Calculations on Mo$_{5}$RuGe$_{2}$ (space group P$\bar{4}$m2) with PBEsol yield a unit-cell volume of 116.9 Å³ and a number of atoms in the cell of 8.
With AM05, we obtain for Al$_{2}$Cu (space group P4/mmm) a volume of the conventional unit cell (Z = 1) of 47.70 Å³ and a volume per atom of 15.90 Å³.
Calculations on Co$_{6}$Mn$_{5}$Fe (space group C2/m) with MACE-MPA-0 (machine-learned potential) yield a unit cell volume of 264.3 Å³ and a number of atoms in the cell of 24.
With r2SCAN, we obtain for La$_{3}$AgIn$_{2}$S$_{8}$ (space group I$\bar{4}$2d) a cell volume V (112 atoms) of 2798 Å³ and a volume per atom of 24.98 Å³.